Calculated properties

r2SCAN meta-GGA gives Pd₅Ag₂Si₃ (space group Cmcm, #63) a unit cell volume of 636.4 Å³ and a number of formula units Z of 4.
DFT (PBEsol) gives WCrPd₆ (space group Pmm2, #25) a unit cell volume (8 atoms) of 115.0 Å³.